NbVW2Ge4Si4 (space group Pmmm) / GGA-PBE / unit cell volume (12 atoms) 175.6 Å³ / volume per atom 14.64 Å³